DFT results

Within r²SCAN, PbBe3O4 in P-62c is found to have a mass per unit volume of 5.98 g/cm3, an energy above the convex hull of competing phases of 120 meV/atom and a cohesive energy Ec of 5.62 eV/atom.